DFT results

r2SCAN+rVV10 run on NiPdTe4 (#10) finished: computed SOC-corrected band gap = 0.00 eV